{"compound": "Sr2V(BO3)2", "space_group": "R-3m, No. 166", "method": "r2SCAN+U", "B–O nearest-neighbor distance [angstrom]": 1.38, "V–O nearest-neighbor distance [angstrom]": 2.13, "Sr–O nearest-neighbor distance [angstrom]": 2.65}
{"compound": "ZrTa2Ir2Ga2", "space_group": "R-3m", "method": "r²SCAN", "Ta–Ir nearest-neighbor distance [angstrom]": 2.60, "Ir–Ga nearest-neighbor distance [angstrom]": 2.62, "Zr–Ga nearest-neighbor distance [angstrom]": 2.90}
{"compound": "beta-Co2As2O7", "space_group": "C2/m", "method": "r2SCAN+U", "As–O nearest-neighbor distance [angstrom]": 1.68, "Co–O nearest-neighbor distance [angstrom]": 2.07}
{"compound": "GaCm3Br3", "space_group": "Pm-3m, No. 221", "method": "r2SCAN+rVV10", "shortest Cm–Br bond length [angstrom]": 2.94, "Ga–Cm nearest-neighbor distance [angstrom]": 2.94}
{"compound": "TiIrS4", "space_group": "P2/m, No. 10", "method": "r2SCAN+rVV10", "Ir–S nearest-neighbor distance [angstrom]": 2.38, "Ti–S nearest-neighbor distance [angstrom]": 2.40}
{"compound": "ScZr12In3", "space_group": "P4/mmm, No. 123", "method": "r²SCAN", "Zr–Zr nearest-neighbor distance [angstrom]": 3.14, "Zr–In nearest-neighbor distance [angstrom]": 3.16, "Sc–Zr nearest-neighbor distance [angstrom]": 3.17}
{"compound": "SrSnF6", "space_group": "P312, No. 149", "method": "r²SCAN", "Sn–F nearest-neighbor distance [angstrom]": 1.97, "Sr–F nearest-neighbor distance [angstrom]": 2.42}
{"compound": "CeAuIn", "space_group": "P-62m, No. 189", "method": "r²SCAN", "Au–In nearest-neighbor distance [angstrom]": 2.87, "Ce–Au nearest-neighbor distance [angstrom]": 3.17}
{"compound": "YIr2In7", "space_group": "I4/mmm, No. 139", "method": "r²SCAN", "Ir–In nearest-neighbor distance [angstrom]": 2.68, "Y–In nearest-neighbor distance [angstrom]": 3.23}
{"compound": "AlSnTaO6", "space_group": "P-31c, No. 163", "method": "r²SCAN", "Al–O nearest-neighbor distance [angstrom]": 1.91, "Ta–O nearest-neighbor distance [angstrom]": 1.98, "Sn–O nearest-neighbor distance [angstrom]": 2.09}
{"compound": "ScHfRuZn", "space_group": "P4mm", "method": "r²SCAN", "Hf–Ru nearest-neighbor distance [angstrom]": 2.74, "Sc–Ru nearest-neighbor distance [angstrom]": 2.84, "Sc–Zn nearest-neighbor distance [angstrom]": 2.87}
{"compound": "Ba3Mn2V4O14F2", "space_group": "C2/m, No. 12", "method": "r2SCAN+U", "V–O nearest-neighbor distance [angstrom]": 1.67, "Mn–O nearest-neighbor distance [angstrom]": 2.16, "Mn–F nearest-neighbor distance [angstrom]": 2.19, "Ba–O nearest-neighbor distance [angstrom]": 2.71, "Ba–F nearest-neighbor distance [angstrom]": 2.72}
{"compound": "Ti4Mn3Pt", "space_group": "Pmmm, No. 47", "method": "r²SCAN", "Ti–Mn nearest-neighbor distance [angstrom]": 2.49, "Ti–Pt nearest-neighbor distance [angstrom]": 2.65}
{"compound": "Pd4Pt4Ga", "space_group": "I4/mmm, No. 139", "method": "r²SCAN", "Pd–Pd nearest-neighbor distance [angstrom]": 2.71, "Pd–Ga nearest-neighbor distance [angstrom]": 2.73, "Pt–Ga nearest-neighbor distance [angstrom]": 2.75}
{"compound": "C7H12N4O5", "space_group": "P2_1, No. 4", "method": "r2SCAN+rVV10", "H–O nearest-neighbor distance [angstrom]": 0.98, "H–N nearest-neighbor distance [angstrom]": 1.01, "C–H nearest-neighbor distance [angstrom]": 1.09, "N–N nearest-neighbor distance [angstrom]": 1.13, "C–O nearest-neighbor distance [angstrom]": 1.24}
{"compound": "Ca3PdAl3", "space_group": "C2/m, No. 12", "method": "r²SCAN", "Pd–Al nearest-neighbor distance [angstrom]": 2.48, "Al–Al nearest-neighbor distance [angstrom]": 2.73, "Ca–Pd nearest-neighbor distance [angstrom]": 3.14, "Ca–Al nearest-neighbor distance [angstrom]": 3.18}
{"compound": "VPt14Zn", "space_group": "P4/mmm", "method": "r²SCAN", "V–Pt nearest-neighbor distance [angstrom]": 2.72, "Pt–Pt nearest-neighbor distance [angstrom]": 2.73, "Pt–Zn nearest-neighbor distance [angstrom]": 2.74}
{"compound": "K3SiPo3", "space_group": "C2/m", "method": "r2SCAN+rVV10", "Si–Si nearest-neighbor distance [angstrom]": 2.39, "Si–Po nearest-neighbor distance [angstrom]": 2.62, "K–Po nearest-neighbor distance [angstrom]": 3.50}
{"compound": "Ba2NpF8", "space_group": "C2/m", "method": "r2SCAN+U", "Np–F nearest-neighbor distance [angstrom]": 2.17, "Ba–F nearest-neighbor distance [angstrom]": 2.62}
{"compound": "LuCmN2", "space_group": "R-3m, No. 166", "method": "r²SCAN", "Lu–N nearest-neighbor distance [angstrom]": 2.40, "shortest Cm–N bond length [angstrom]": 2.49}
{"compound": "K2SnTeO6", "space_group": "R3", "method": "r²SCAN", "Te–O nearest-neighbor distance [angstrom]": 1.94, "Sn–O nearest-neighbor distance [angstrom]": 2.07, "K–O nearest-neighbor distance [angstrom]": 2.59}
{"compound": "BaY2NiO5", "space_group": "Immm, No. 71", "method": "r2SCAN+U", "Ni–O nearest-neighbor distance [angstrom]": 1.89, "Y–O nearest-neighbor distance [angstrom]": 2.25, "Ba–O nearest-neighbor distance [angstrom]": 2.88}
{"compound": "RbHfF5", "space_group": "Cmce", "method": "r²SCAN", "Hf–F nearest-neighbor distance [angstrom]": 2.00, "Rb–F nearest-neighbor distance [angstrom]": 2.78}
{"compound": "Li2CaPuCl8", "space_group": "P-1, No. 2", "method": "r2SCAN+rVV10", "Li–Cl nearest-neighbor distance [angstrom]": 2.32, "Pu–Cl nearest-neighbor distance [angstrom]": 2.56, "Ca–Cl nearest-neighbor distance [angstrom]": 2.67}
{"compound": "Fe2Pd6Au", "space_group": "C2/m", "method": "r²SCAN", "Fe–Pd nearest-neighbor distance [angstrom]": 2.68, "Pd–Au nearest-neighbor distance [angstrom]": 2.73}
{"compound": "NpSeBr", "space_group": "Pmmn, No. 59", "method": "r2SCAN+rVV10", "Np–Br nearest-neighbor distance [angstrom]": 2.91, "Np–Se nearest-neighbor distance [angstrom]": 2.92}
{"compound": "PbIrCl6", "space_group": "P-1", "method": "r2SCAN+rVV10", "Ir–Cl nearest-neighbor distance [angstrom]": 2.30, "Pb–Cl nearest-neighbor distance [angstrom]": 2.89}
{"compound": "CoPtGe2", "space_group": "P2_1/m, No. 11", "method": "r²SCAN", "Co–Ge nearest-neighbor distance [angstrom]": 2.31, "Pt–Ge nearest-neighbor distance [angstrom]": 2.50}
{"compound": "Ba3Bi2S7", "space_group": "C2/m, No. 12", "method": "r2SCAN+rVV10", "S–S nearest-neighbor distance [angstrom]": 2.09, "Bi–S nearest-neighbor distance [angstrom]": 2.50, "Ba–S nearest-neighbor distance [angstrom]": 3.14}
{"compound": "ZrNbS4", "space_group": "P2/m, No. 10", "method": "r2SCAN+rVV10", "Nb–S nearest-neighbor distance [angstrom]": 2.48, "Zr–S nearest-neighbor distance [angstrom]": 2.55}
{"compound": "SrSn2Bi", "space_group": "P4/mmm", "method": "r2SCAN+rVV10", "Sn–Sn nearest-neighbor distance [angstrom]": 3.40, "Sr–Bi nearest-neighbor distance [angstrom]": 3.40}
{"compound": "Y2Pt7Al12", "space_group": "P-6, No. 174", "method": "r²SCAN", "Pt–Al nearest-neighbor distance [angstrom]": 2.49, "Y–Pt nearest-neighbor distance [angstrom]": 3.12, "Y–Al nearest-neighbor distance [angstrom]": 3.21}